Computed values

B2S3 [Cm] / G0W0@HSE06 / least direct gap by G0W0 from HSE06 4.64 eV / excess of the least direct gap over the band gap by G0W0 from HSE06 0.04 eV
hexagonal CaCuP [P6_3/mmc], start: HSE06 / G0W0@HSE06 / least direct gap by G0W0 from HSE06 1.62 eV / excess of the least direct gap over the band gap by G0W0 from HSE06 1.14 eV